| compound | symmetry | functional | formation energy [eV/atom] |
|---|---|---|---|
| CsCaN3O6 | R3 | PBEsol+D3(BJ) | -1.20 |
| BaYGa | Cmcm | r2SCAN+rVV10 | -0.41 |